Compound	Symmetry	Case	Theory	Volume per atom [A^3/atom]
Pt<sub>5</sub>Mn	P4/mmm	-	r2SCAN	15.1
IrV<sub>7</sub>	I4/mmm	-	r2SCAN	13.2
Cd<sub>2</sub>SiGeN<sub>4</sub>	P222<sub>1</sub>	2 + 2 superlattice	TM	12.4
Mn<sub>2</sub>CaO<sub>5</sub>	Pmmn	-	r2SCAN	10.3
PdCs<sub>2</sub>ClBr<sub>3</sub>	Amm2	-	LDA	36.3
Cd<sub>2</sub>SnCs<sub>2</sub>Te<sub>4</sub>	C2/m	-	PET-OMat-S (machine-learned potential)	40.0
ZrCr<sub>2</sub>Ba<sub>3</sub>O<sub>9</sub>	C2	-	r2SCAN+U	12.9
AlHgRbF<sub>6</sub>	P312	-	r2SCAN	17.6
AlZn<sub>2</sub>AgSe<sub>4</sub>	I-42m	-	HSE06	23.9
Ni<sub>2</sub>Ti<sub>3</sub>Si<sub>3</sub>Ge	Cm	-	r2SCAN+rVV10	13.7
GaSr<sub>3</sub>Ge<sub>3</sub>	C2/m	-	r2SCAN	26.8
TlGeSbO<sub>4</sub>	P2<sub>1</sub>/m	-	r2SCAN+rVV10	17.0
BiSb2Te3	P-3m1	-	HSE06+D3	30.9
Sn<sub>2</sub>Zn<sub>2</sub>BaO<sub>7</sub>	I4/mmm	-	r2SCAN	12.4
BaNa<sub>2</sub>OTe	P4/mmm	-	r2SCAN+rVV10	24.7
Cs3Cu3Ta2S8	C2	-	r2SCAN+rVV10	27.0